Simulation summary

Formula	Symmetry	Case	Theory	Formation energy from the elements [eV/atom]
MgCd2S2Se	P1	-	r2SCAN	-1.00
Ba2PuHfO6	R-3	-	r2SCAN	-3.47
Y3Se2S	Immm	-	r2SCAN	-2.09
Ti2WP2	P4/mbm	-	PET-MAD-S 1.6 (machine-learned potential)	-0.96
V2CoRhGe2	Pm	-	r2SCAN	-0.41
Ba2AgZn3Sn4	P-4m2	-	r2SCAN	-0.45
Y2Co2Al	Immm	no spin	r2SCAN	-0.23
LaSc2Ag2In2	R-3m	-	r2SCAN	-0.40
BiCrPoO6	P-31c	-	r2SCAN	-1.38
TaReS3Se	P3m1	-	HSE06+D3(BJ)	-0.77
VW3B4	Pmm2	-	r2SCAN	-0.53
Cr6CN3	R3	-	r2SCAN	-0.33